BiAgSrBa (space group F-43m); WC; cell volume (Z = 4): 534.0 Å³
Zr$_{4}$Hf$_{8}$LuY$_{3}$ (space group P-6m2); DFT-PBEsol; cell volume: 373.8 Å³; number of formula units Z: 1
MnSnS2 (space group Pmn21); r2SCAN+rVV10; cell volume (80 atoms): 1830 Å³
NiRhSrBaO$_{6}$ (space group F-43m); DFT (r2SCAN); cell volume (40 atoms): 493.8 Å³
Ra$_{3}$LaC$_{2}$N$_{4}$F$_{5}$ (space group Cm); hybrid DFT (HSE06); cell volume: 530.7 Å³; number of formula units Z: 2
TlLa$_{3}$ (space group Pm-3n); DFT (LDA); cell volume: 243.5 Å³; number of atoms in the cell: 8; volume per atom: 30.44 Å³
Ru$_{3}$Ta (space group P6$_{3}$/mmc); DFT-PBEsol; cell volume (Z = 2): 114.6 Å³
GaB$_{3}$P$_{4}$ (space group P-43m); DFT (r2SCAN); cell volume (Z = 1): 110.4 Å³
TiRhCoGa (space group I-4m2); PET-OMat-S (machine-learned potential); cell volume (Z = 2): 108.3 Å³; volume per atom: 13.54 Å³
GeSi$_{13}$ (space group R3m); DFT-PBE; cell volume (hexagonal axes): 866.9 Å³; number of formula units Z: 3
Ga$_{3}$InP$_{2}$Sb$_{2}$ (space group P-4m2); hybrid DFT (HSE06); cell volume (8 atoms): 206.6 Å³
TiSnS3 (space group Pnma); r2SCAN+rVV10; cell volume: 429.4 Å³; number of atoms in the cell: 20; volume per atom: 21.47 Å³
NiCaO$_{3}$ (space group Pnma); DFT (r2SCAN); cell volume: 201.4 Å³; number of atoms in the cell: 20
Sn$_{2}$Mg$_{2}$PAs$_{3}$ (space group C2); DFT (r2SCAN); cell volume: 431.4 Å³; number of formula units Z: 2
SnNb$_{4}$Se$_{8}$ (space group F-43m); DFT (r2SCAN); cell volume: 1210 Å³; number of formula units Z: 4; volume per atom: 23.27 Å³
MoMgLa$_{2}$O$_{6}$ (space group P-1); r2SCAN+U; cell volume (Z = 1): 126.8 Å³
GaPt$_{2}$Zr$_{2}$As (space group I-42d); r2SCAN+rVV10; cell volume (24 atoms): 468.5 Å³
W3MoSi8 (space group Cmmm); DFT (r2SCAN); cell volume: 322.1 Å³; number of formula units Z: 2; volume per atom: 13.42 Å³
La$_{4}$GeSb$_{2}$Te (space group P2/m); r2SCAN+rVV10; cell volume (8 atoms): 268.4 Å³
Si$_{2}$GeN$_{4}$ (space group P1); DFT-PBEsol; cell volume: 311.6 Å³; number of atoms in the cell: 28
CdS$_{2}$O$_{7}$ (space group P-1); SevenNet-l3i5 (machine-learned potential); cell volume: 329.4 Å³; number of atoms in the cell: 20
Sc$_{6}$Se$_{2}$S$_{3}$ (space group C2/m); DFT-PBEsol; cell volume: 421.7 Å³; number of atoms in the cell: 22; volume per atom: 19.17 Å³
GaIn$_{3}$P$_{4}$ (space group R-3m); PET-OMat-S (machine-learned potential); cell volume (hexagonal axes): 482.9 Å³; number of formula units Z: 3
Cr$_{2}$SiO$_{6}$ (space group P4$_{2}$/mnm); r2SCAN+U; cell volume: 160.2 Å³; number of formula units Z: 2